Calculated properties

TbRu2Ge2 (No. 139) by r2SCAN meta-GGA -> Drude plasma frequency 4.44 eV, root-mean-square Fermi velocity 5.65 ×10⁵ m/s, resistivity–mean free path product (ρλ) 14.9 ×10⁻¹⁶ Ω m², lowest plasma frequency ω<sub>p</sub> 3.81 eV, largest intraband plasma frequency 5.49 eV, ρλ product along the best axis 10.3 ×10⁻¹⁶ Ω m²
CoPt5 (C2/m) by r2SCAN meta-GGA -> Drude plasma frequency 6.32 eV, root-mean-square Fermi velocity 5.22 ×10⁵ m/s, resistivity–mean free path product (ρλ) 7.27 ×10⁻¹⁶ Ω m², lowest plasma frequency ω<sub>p</sub> 5.36 eV, largest intraband plasma frequency 7.26 eV, ρλ product along the best axis 5.54 ×10⁻¹⁶ Ω m²
tetragonal Zn<sub>4</sub>ZrMg<sub>3</sub> (#123) by r2SCAN meta-GGA -> Drude plasma frequency 5.24 eV, root-mean-square Fermi velocity 7.69 ×10⁵ m/s, resistivity–mean free path product (ρλ) 14.8 ×10⁻¹⁶ Ω m², lowest plasma frequency ω<sub>p</sub> 4.24 eV, largest intraband plasma frequency 5.68 eV, ρλ product along the best axis 12.7 ×10⁻¹⁶ Ω m²
trigonal TaHf<sub>3</sub>C<sub>2</sub>As<sub>2</sub> (#156) by r2SCAN meta-GGA -> Drude plasma frequency 3.65 eV, root-mean-square Fermi velocity 4.57 ×10⁵ m/s, resistivity–mean free path product (ρλ) 17.4 ×10⁻¹⁶ Ω m², lowest plasma frequency ω<sub>p</sub> 2.89 eV, largest intraband plasma frequency 3.98 eV, ρλ product along the best axis 14.7 ×10⁻¹⁶ Ω m²
La2PdAu3Si4 (P-4m2) by r2SCAN meta-GGA -> Drude plasma frequency 4.15 eV, root-mean-square Fermi velocity 5.39 ×10⁵ m/s, resistivity–mean free path product (ρλ) 17.1 ×10⁻¹⁶ Ω m², lowest plasma frequency ω<sub>p</sub> 2.89 eV, largest intraband plasma frequency 4.65 eV, ρλ product along the best axis 13.9 ×10⁻¹⁶ Ω m²
trigonal V<sub>3</sub>TiGe<sub>2</sub>C<sub>2</sub> (#156) by r2SCAN meta-GGA -> Drude plasma frequency 3.70 eV, root-mean-square Fermi velocity 3.76 ×10⁵ m/s, resistivity–mean free path product (ρλ) 15.1 ×10⁻¹⁶ Ω m², lowest plasma frequency ω<sub>p</sub> 2.59 eV, largest intraband plasma frequency 4.14 eV, ρλ product along the best axis 12.0 ×10⁻¹⁶ Ω m²
tetragonal Cu<sub>4</sub>Sc<sub>2</sub>As<sub>5</sub> (#139) by r2SCAN meta-GGA -> Drude plasma frequency 4.04 eV, root-mean-square Fermi velocity 5.26 ×10⁵ m/s, resistivity–mean free path product (ρλ) 19.9 ×10⁻¹⁶ Ω m², lowest plasma frequency ω<sub>p</sub> 1.93 eV, largest intraband plasma frequency 4.75 eV, ρλ product along the best axis 15.2 ×10⁻¹⁶ Ω m²
orthorhombic PbZr<sub>3</sub>O (#63) by r2SCAN meta-GGA -> Drude plasma frequency 3.00 eV, root-mean-square Fermi velocity 2.99 ×10⁵ m/s, resistivity–mean free path product (ρλ) 17.8 ×10⁻¹⁶ Ω m², lowest plasma frequency ω<sub>p</sub> 2.25 eV, largest intraband plasma frequency 3.46 eV, ρλ product along the best axis 14.3 ×10⁻¹⁶ Ω m²
orthorhombic Au<sub>4</sub>Pt<sub>3</sub>Ca<sub>2</sub> (#69) by r2SCAN meta-GGA -> Drude plasma frequency 4.19 eV, root-mean-square Fermi velocity 6.64 ×10⁵ m/s, resistivity–mean free path product (ρλ) 19.1 ×10⁻¹⁶ Ω m², lowest plasma frequency ω<sub>p</sub> 3.94 eV, largest intraband plasma frequency 4.48 eV, ρλ product along the best axis 15.6 ×10⁻¹⁶ Ω m²
triclinic Pt<sub>5</sub>Ni<sub>4</sub> (#1) by r2SCAN meta-GGA -> Drude plasma frequency 4.25 eV, root-mean-square Fermi velocity 3.56 ×10⁵ m/s, resistivity–mean free path product (ρλ) 12.0 ×10⁻¹⁶ Ω m², lowest plasma frequency ω<sub>p</sub> 3.91 eV, largest intraband plasma frequency 4.55 eV, ρλ product along the best axis 10.8 ×10⁻¹⁶ Ω m²
monoclinic In<sub>2</sub>Ag<sub>3</sub>Hf<sub>2</sub> (#12) by r2SCAN meta-GGA -> Drude plasma frequency 3.54 eV, root-mean-square Fermi velocity 4.11 ×10⁵ m/s, resistivity–mean free path product (ρλ) 17.9 ×10⁻¹⁶ Ω m², lowest plasma frequency ω<sub>p</sub> 3.20 eV, largest intraband plasma frequency 3.79 eV, ρλ product along the best axis 14.9 ×10⁻¹⁶ Ω m²
hexagonal Sc<sub>2</sub>S (#194) by r2SCAN meta-GGA -> Drude plasma frequency 2.38 eV, root-mean-square Fermi velocity 2.56 ×10⁵ m/s, resistivity–mean free path product (ρλ) 24.7 ×10⁻¹⁶ Ω m², lowest plasma frequency ω<sub>p</sub> 2.33 eV, largest intraband plasma frequency 2.47 eV, ρλ product along the best axis 23.4 ×10⁻¹⁶ Ω m²
orthorhombic CuPrGe<sub>2</sub> (#63) by r2SCAN meta-GGA -> Drude plasma frequency 3.58 eV, root-mean-square Fermi velocity 6.61 ×10⁵ m/s, resistivity–mean free path product (ρλ) 27.8 ×10⁻¹⁶ Ω m², lowest plasma frequency ω<sub>p</sub> 2.75 eV, largest intraband plasma frequency 4.05 eV, ρλ product along the best axis 22.4 ×10⁻¹⁶ Ω m²
La2Pt3 (Cmce) by r2SCAN meta-GGA -> Drude plasma frequency 2.17 eV, root-mean-square Fermi velocity 2.99 ×10⁵ m/s, resistivity–mean free path product (ρλ) 34.9 ×10⁻¹⁶ Ω m², lowest plasma frequency ω<sub>p</sub> 1.92 eV, largest intraband plasma frequency 2.54 eV, ρλ product along the best axis 25.6 ×10⁻¹⁶ Ω m²
orthorhombic Bi<sub>2</sub>Hf (#58) by r2SCAN+rVV10 -> Drude plasma frequency 1.67 eV, root-mean-square Fermi velocity 3.62 ×10⁵ m/s, resistivity–mean free path product (ρλ) 70.3 ×10⁻¹⁶ Ω m², lowest plasma frequency ω<sub>p</sub> 1.36 eV, largest intraband plasma frequency 1.94 eV, ρλ product along the best axis 54.5 ×10⁻¹⁶ Ω m²
monoclinic VAuBaTe<sub>3</sub> (#11) by r2SCAN+rVV10 -> Drude plasma frequency 1.48 eV, root-mean-square Fermi velocity 2.69 ×10⁵ m/s, resistivity–mean free path product (ρλ) 71.5 ×10⁻¹⁶ Ω m², lowest plasma frequency ω<sub>p</sub> 0.50 eV, largest intraband plasma frequency 2.42 eV, ρλ product along the best axis 28.8 ×10⁻¹⁶ Ω m²
orthorhombic Ru<sub>3</sub>NbTa<sub>2</sub> (#51) by r2SCAN meta-GGA -> Drude plasma frequency 4.30 eV, root-mean-square Fermi velocity 4.75 ×10⁵ m/s, resistivity–mean free path product (ρλ) 13.1 ×10⁻¹⁶ Ω m², lowest plasma frequency ω<sub>p</sub> 2.60 eV, largest intraband plasma frequency 5.05 eV, ρλ product along the best axis 9.82 ×10⁻¹⁶ Ω m²
monoclinic Ni<sub>5</sub>Sc<sub>2</sub>B<sub>4</sub> (#5) by r2SCAN meta-GGA -> Drude plasma frequency 3.13 eV, root-mean-square Fermi velocity 2.51 ×10⁵ m/s, resistivity–mean free path product (ρλ) 13.7 ×10⁻¹⁶ Ω m², lowest plasma frequency ω<sub>p</sub> 1.96 eV, largest intraband plasma frequency 3.98 eV, ρλ product along the best axis 8.80 ×10⁻¹⁶ Ω m²
hexagonal AuNb<sub>4</sub>SiC<sub>2</sub> (#187) by r2SCAN meta-GGA -> Drude plasma frequency 3.30 eV, root-mean-square Fermi velocity 3.65 ×10⁵ m/s, resistivity–mean free path product (ρλ) 18.4 ×10⁻¹⁶ Ω m², lowest plasma frequency ω<sub>p</sub> 2.74 eV, largest intraband plasma frequency 3.54 eV, ρλ product along the best axis 16.1 ×10⁻¹⁶ Ω m²
Y6AgGa5 (Cmmm) by r2SCAN meta-GGA -> Drude plasma frequency 2.82 eV, root-mean-square Fermi velocity 4.00 ×10⁵ m/s, resistivity–mean free path product (ρλ) 27.6 ×10⁻¹⁶ Ω m², lowest plasma frequency ω<sub>p</sub> 2.67 eV, largest intraband plasma frequency 3.04 eV, ρλ product along the best axis 25.0 ×10⁻¹⁶ Ω m²
monoclinic SnPt<sub>2</sub>Ge<sub>2</sub> (#12) by r2SCAN meta-GGA -> Drude plasma frequency 5.38 eV, root-mean-square Fermi velocity 7.61 ×10⁵ m/s, resistivity–mean free path product (ρλ) 14.0 ×10⁻¹⁶ Ω m², lowest plasma frequency ω<sub>p</sub> 4.85 eV, largest intraband plasma frequency 5.87 eV, ρλ product along the best axis 12.8 ×10⁻¹⁶ Ω m²
tetragonal TeSe (#139) by r2SCAN+rVV10 -> Drude plasma frequency 8.99 eV, root-mean-square Fermi velocity 15.6 ×10⁵ m/s, resistivity–mean free path product (ρλ) 9.58 ×10⁻¹⁶ Ω m², lowest plasma frequency ω<sub>p</sub> 1.64 eV, largest intraband plasma frequency 10.95 eV, ρλ product along the best axis 6.46 ×10⁻¹⁶ Ω m²
monoclinic ZnAu<sub>4</sub>Pd (#12) by r2SCAN meta-GGA -> Drude plasma frequency 6.85 eV, root-mean-square Fermi velocity 10.8 ×10⁵ m/s, resistivity–mean free path product (ρλ) 11.7 ×10⁻¹⁶ Ω m², lowest plasma frequency ω<sub>p</sub> 5.87 eV, largest intraband plasma frequency 8.04 eV, ρλ product along the best axis 8.65 ×10⁻¹⁶ Ω m²
cubic SnPd<sub>4</sub>Sb<sub>12</sub> (#204) by r2SCAN+rVV10 -> Drude plasma frequency 3.78 eV, root-mean-square Fermi velocity 5.46 ×10⁵ m/s, resistivity–mean free path product (ρλ) 19.9 ×10⁻¹⁶ Ω m²
orthorhombic AuTiSi (#62) by r2SCAN meta-GGA -> Drude plasma frequency 2.41 eV, root-mean-square Fermi velocity 2.44 ×10⁵ m/s, resistivity–mean free path product (ρλ) 21.8 ×10⁻¹⁶ Ω m², lowest plasma frequency ω<sub>p</sub> 2.10 eV, largest intraband plasma frequency 2.90 eV, ρλ product along the best axis 15.8 ×10⁻¹⁶ Ω m²
EuMgAg5 (I-4m2) by r2SCAN meta-GGA -> Drude plasma frequency 4.64 eV, root-mean-square Fermi velocity 6.20 ×10⁵ m/s, resistivity–mean free path product (ρλ) 15.8 ×10⁻¹⁶ Ω m², lowest plasma frequency ω<sub>p</sub> 4.38 eV, largest intraband plasma frequency 4.76 eV, ρλ product along the best axis 15.5 ×10⁻¹⁶ Ω m²
La3Pt4Al2 (C2/m) by r2SCAN meta-GGA -> Drude plasma frequency 3.54 eV, root-mean-square Fermi velocity 4.26 ×10⁵ m/s, resistivity–mean free path product (ρλ) 17.7 ×10⁻¹⁶ Ω m², lowest plasma frequency ω<sub>p</sub> 2.89 eV, largest intraband plasma frequency 4.24 eV, ρλ product along the best axis 13.7 ×10⁻¹⁶ Ω m²
monoclinic Sn<sub>5</sub>La<sub>4</sub>Ge<sub>2</sub> (#10) by r2SCAN meta-GGA -> Drude plasma frequency 3.10 eV, root-mean-square Fermi velocity 5.30 ×10⁵ m/s, resistivity–mean free path product (ρλ) 28.9 ×10⁻¹⁶ Ω m², lowest plasma frequency ω<sub>p</sub> 2.55 eV, largest intraband plasma frequency 3.96 eV, ρλ product along the best axis 19.5 ×10⁻¹⁶ Ω m²
tetragonal GaInRh<sub>2</sub>Ba (#129) by r2SCAN meta-GGA -> Drude plasma frequency 3.00 eV, root-mean-square Fermi velocity 3.89 ×10⁵ m/s, resistivity–mean free path product (ρλ) 23.2 ×10⁻¹⁶ Ω m², lowest plasma frequency ω<sub>p</sub> 1.99 eV, largest intraband plasma frequency 3.39 eV, ρλ product along the best axis 18.4 ×10⁻¹⁶ Ω m²
La2RuRh3As4 (P-4m2) by r2SCAN meta-GGA -> Drude plasma frequency 3.14 eV, root-mean-square Fermi velocity 4.11 ×10⁵ m/s, resistivity–mean free path product (ρλ) 21.8 ×10⁻¹⁶ Ω m², lowest plasma frequency ω<sub>p</sub> 1.72 eV, largest intraband plasma frequency 3.65 eV, ρλ product along the best axis 16.3 ×10⁻¹⁶ Ω m²
NbV4Ni4P4 (I4/m) by r2SCAN meta-GGA -> Drude plasma frequency 1.94 eV, root-mean-square Fermi velocity 1.79 ×10⁵ m/s, resistivity–mean free path product (ρλ) 24.5 ×10⁻¹⁶ Ω m², lowest plasma frequency ω<sub>p</sub> 1.92 eV, largest intraband plasma frequency 1.98 eV, ρλ product along the best axis 23.2 ×10⁻¹⁶ Ω m²
tetragonal Rh<sub>4</sub>Sr<sub>2</sub>SbAs<sub>3</sub> (#115) by r2SCAN meta-GGA -> Drude plasma frequency 3.91 eV, root-mean-square Fermi velocity 4.71 ×10⁵ m/s, resistivity–mean free path product (ρλ) 16.0 ×10⁻¹⁶ Ω m², lowest plasma frequency ω<sub>p</sub> 2.35 eV, largest intraband plasma frequency 4.49 eV, ρλ product along the best axis 12.0 ×10⁻¹⁶ Ω m²